Simulation summary

Q: What does r²SCAN + spin-orbit coupling give for Rb4La3YS8 in R-3m?
A: The hole-band spin splitting is 0.00 meV, the valence-band spin-splitting strength α_v is 0.00 eV Å, the CB spin splitting is 0.00 meV and the conduction-band spin-splitting coefficient α is 0.00 eV Å.

Q: What does DFT (r2SCAN) give for yttrium palladium silicide (Y6PdSi2) in P-62m?
A: The bare Drude plasma energy is 1.82 eV, the lowest of the three principal unscreened plasma energies is 1.23 eV, the energy of the lowest plasmon mode is 13.52 eV, the α_s (opaque sample) is 50 %, the fraction of daylight transmitted by a 10-nm-thick film is 34 % and the hyperbolic bandwidth is 0.00 eV.

Task: estimate the DFT (r2SCAN) result for lithium thallium chromium oxide (LiTlCrO4) in P63.
Answer: m_h (∥ ab) 4.7 m₀ and m_h* (∥ c) 3.7 m₀

Q: What does r²SCAN+rVV10 give for barium trisulfide in Aea2?
A: The per-axis rms displacement of Ba atoms from equilibrium at 298 K is 0.147 Å and the per-axis rms displacement of S atoms from equilibrium at 298 K is 0.156 Å.

Q: What does HSE06 + spin-orbit coupling give for Ca2As in I4/mmm?
A: The a-axis electrical conductivity per relaxation time σ/τ of the undoped material at room temperature is 0.0040 ×10¹⁸ per Ω m s, the a-axis electrical conductivity per relaxation time σ/τ of the undoped material at 600 K is 0.41 ×10¹⁸ per Ω m s, the a-axis electrical conductivity per relaxation time σ/τ of the undoped material at 900 K is 2.2 ×10¹⁸ per Ω m s, the c-axis electrical conductivity per relaxation time σ/τ of the undoped material at room temperature is 0.00081 ×10¹⁸ per Ω m s, the c-axis electrical conductivity per relaxation time σ/τ of the undoped material at 600 K is 0.060 ×10¹⁸ per Ω m s and the c-axis electrical conductivity per relaxation time σ/τ of the undoped material at 900 K is 0.26 ×10¹⁸ per Ω m s.

Task: estimate the r²SCAN + spin-orbit coupling result for Cu2MgGeTe4 in I-42m (remark: The undoped crystal's own electrons and holes change the coefficient by 10 μV/K or more up to 10¹⁸ per cm³ at 300 K, up to 10¹⁹ at 600 K and up to 10²⁰ at 900 K, and the second set's often at heavier doping and lower temperature too. Those values hang on the gap, and on giving electrons and holes the same relaxation time. r2SCAN usually makes a gap too narrow. HSE06 gives these bands a gap of 0.71 eV).
Answer: intrinsic Seebeck coefficient along the a axis at room temperature -109 μV/K, intrinsic Seebeck coefficient along the a axis at 600 K -63 μV/K, intrinsic Seebeck coefficient along the a axis at 900 K -29 μV/K, intrinsic c-axis thermopower at room temperature 31 μV/K, intrinsic c-axis thermopower at 600 K 58 μV/K and intrinsic c-axis thermopower at 900 K 100 μV/K

Q: What does DFT (PBEsol) give for B2PAs in P-4m2 (remark: without LO-TO splitting)?
A: The highest phonon wavenumber at q = 0 (without LO–TO splitting) is 756 cm^-1.

Task: estimate the TASK result for Pb3Zn2SeTe4 in R3m.
Answer: calculated band gap E_g 1.52 eV

Task: estimate the the study of a defect in HSE06 (with r²SCAN's lattice and size correction) result for interstitial O in zinc-blende CdTe in F-43m.
Answer: defect acceptor ionization energy E_A − E_V calculated with HSE06 1.42 eV and HSE06-calculated depth ΔE of the deepest defect level from the closer of E_c and E_v 0.10 eV

Q: What does PBEsol+SOC give for barium cerium selenide (BaCe2Se3) in P-3m1?
A: The electronic DOS in a window of about ±0.2 eV centered on the Fermi energy is 2.888 states/eV per atom, the largest local magnetic moment (spin contribution) is 0.754 μB and the largest absolute orbital contribution to an atom's magnetic moment is 0.778 μB.

Task: estimate the DFT (r2SCAN) result for Sr2Eu(BO3)2 in C2/m.
Answer: cell volume per atom 13.3 A^3/atom

Task: estimate the hybrid DFT (HSE06) result for strontium dysprosium molybdenum oxide (Sr2DyMoO6) in P21/c (remark: 4f moments left out; the magnetic order is undecided).
Answer: max. atomic moment 0.51 μB, saturation magnetic polarisation J_s 0.08 T and magnetic energy difference ΔE = E_other − E_FM (lowest-energy other order) 0.0 meV per magnetic atom

Q: What does DFT (r2SCAN) give for the Au-Cu compound Au3Cu in Cmmm?
A: The dimensionless electron–phonon coupling λ_el-ph is 0.258 and the electronic mean free path at room temperature is 23.22 nm.

Task: estimate the r²SCAN+U result for francium neptunium oxide (Fr4NpO5) in I4.
Answer: Np atomic magnetic moment μ(Np) 1.01 μB

Task: estimate the DFT (r2SCAN) result for strontium platinum phosphide (SrPtP2) in P2/m.
Answer: bare Drude plasma energy 1.95 eV, lowest of the three principal unscreened plasma energies 1.22 eV, energy of the lowest plasmon mode 15.77 eV, threshold photon energy ħω_ib for interband absorption 0.70 eV, α_s (opaque sample) 62 % and fraction of daylight transmitted by a 10-nm-thick film 33 %

Q: What does DFT (PBEsol) give for Hf substituting for Ta (site 1 of 2) in Ta4W5Mo in P4/mmm (1 in 16)?
A: The substitutional energy is 0.66 eV.

Task: estimate the r²SCAN+rVV10 result for P63/mmc AlTi4N3(0001) on Pnma LaInO3(110) (remark: this method failed a lab check: work of separation).
Answer: work of separation W_sep 3.57 J m⁻²

Q: What does DFT (r2SCAN) give for tin tantalum oxide (SnTaO3) in C2?
A: The centroid of the phonon DOS is 330 cm^-1, the Debye temperature from the mean lattice vibrational frequency is 632 K, the largest gap in the phonon spectrum is 50 cm^-1, the ZPVE is 61.3 meV atom⁻¹ and the c_v at 298 K is 0.280 J g⁻¹ K⁻¹.

Q: What does r²SCAN + spin-orbit coupling give for Na2ZnGe2Se6 in I4/mcm?
A: The hole-band spin splitting is 0.00 meV, the valence-band spin-splitting strength α_v is 0.00 eV Å, the CB spin splitting is 0.00 meV and the conduction-band spin-splitting coefficient α is 0.00 eV Å.

Q: What does DFT (r2SCAN) give for cesium hexafluorovanadate(V) in R-3m?
A: The absolute value of the nuclear quadrupole coupling constant of vanadium is 0.070 MHz, the highest V NQR frequency is 0.015 MHz, the electric field gradient V_zz at F is 6.13 ×10²¹ V/m² and the asymmetry parameter of the electric field gradient at F is 0.11.

Q: What does DFT (r2SCAN) give for SrAl2B2O7 in R32?
A: The calculated minimum vertical band gap is 5.278 eV.

Q: What does r²SCAN+rVV10 with HSE06 band edges give for gallium phosphide (110) on a silicon (110) substrate, fit 2?
A: The hole barrier from GaP into Si is -0.419 eV and the electron barrier from Si into GaP is 0.678 eV.
When the interface of Si with GaP is measured, the valence band offset is 0.8 eV (Si's edge is the higher, no intralayer) and the conduction band offset is 0.33 eV (in size, (110) face, amorphous or crystalline Si on GaP(110), photoemission).

Task: estimate the DFT (r2SCAN) result for Ca6SnGeO2 in Pmma (2 + 2 superlattice).
Answer: cell volume per atom 21.7 A^3/atom

Task: estimate the DFT (r2SCAN) result for the Sc-Cu compound Sc2Cu17 in P63/mmc.
Answer: calculated band gap E_g 0.00 eV

Task: estimate the r²SCAN+rVV10 shifted to the HSE06 gap result for C4H5N3 in Cmc21.
Answer: real part of the refractive index for E ∥ a at 589 nm 1.59, n_b(589 nm) 1.74 and refractive index n_c at 589 nm 1.70

Q: What does DFT (r2SCAN) give for the Ti-Mo-Rh compound Ti2MoRh9 in P4/mmm?
A: The nearest-neighbour bond length d(Ti–Rh) is 2.67 Å, the nearest-neighbour bond length d(Mo–Rh) is 2.68 Å and the shortest Rh–Rh distance is 2.68 Å.

Q: What does DFT (r2SCAN) give for pyrochlore Nd2Tc2O7 (300 K)?
A: The lattice thermal conductivity is 4.6 W/(m K), the isotopically pure lattice thermal conductivity is 4.6 W/(m K), the polycrystalline lattice thermal conductivity (100 nm grain size) is 2.7 W/(m K), the lattice thermal diffusivity α_L is 1.8 mm²/s, the C_V/V is 2.51 MJ/(m³ K) and the heat-capacity-weighted phonon–phonon linewidth in per cent of frequency is 3.2.

Task: estimate the r²SCAN+rVV10 result for K8Bi2Po in Immm.
Answer: electric field gradient V_zz at Bi -12.8 ×10²¹ V/m², asymmetry parameter of the electric field gradient at Bi 0.19, absolute value of the nuclear quadrupole coupling constant of bismuth 130 MHz, highest Bi NQR frequency 21.6 MHz, electric field gradient V_zz at Po 19.9 ×10²¹ V/m² and asymmetry parameter of the electric field gradient at Po 0.27

Task: estimate the r²SCAN+U result for the Ca(2p3/2) photoemission peak of calcium molybdenum oxide (Ca6MoO8) in I4/mmm.
Answer: E_B referred to the valence-band maximum (VBM) 347.19 eV

Q: What does MS-PBEl give for Cs2MoI3Br3 in P3m1 (1 + 1 superlattice)?
A: The calculated band gap E_g is 0.00 eV.

Q: What does DFT (r2SCAN) give for V5Mn4Cu in P4/mmm (at 6 GPa)?
A: The volumetric strain is -2.330 %.

Task: estimate the DFT (r2SCAN) result for Th5Ge4As in I4/m.
Answer: average Bader charge of Th 1.80 e, average Bader charge of Ge -1.82 e and average Bader charge of As -1.73 e